Simulation summary

Compound & Symmetry & Theory & PD bandwidth [GHz] & Efficiency-bandwidth product [GHz] & Photocurrent density at saturation [A/cm²] & QE at 193 nm [%] \\
\hline
orthorhombic Tl2SnO3 & Pnma, no. 62 & a photodiode's simulation (drift-diffusion, with HSE06's gap and AMSET on r²SCAN's bands) & 2.56 & 2.56 & 194.0 & 100 \\